DFT results

1. FeMoO₄ [C2/m]: DFT (r2SCAN) cell volume V (24 atoms) 254.6 Å³
2. Mn₂Ni₃Cu [P4/mmm]: DFT (PBEsol) unit-cell volume (6 atoms) 65.32 Å³
3. WMoGeSi₃ [Amm2]: DFT (PBE) cell volume V 168.7 Å³, number of formula units Z 2
4. Ag₄Al₃ [R3m]: r²SCAN+D3(BJ) volume of the unit cell (hexagonal axes, 21 atoms) 341.2 Å³
5. Sr2NI [R-3m]: r²SCAN+rVV10 volume of the unit cell (hexagonal axes) 319.0 Å³, number of formula units Z 3
6. NiIr₂Se₄ [C2/m]: DFT (r2SCAN) unit-cell volume 265.4 Å³, number of atoms in the cell 14
7. zincblende GaN: revTPSS unit-cell volume (8 atoms) 92.48 Å³
8. Ca₃Ga₂Ge₄O₁₄ [C2]: DFT (r2SCAN) cell volume V (46 atoms) 562.6 Å³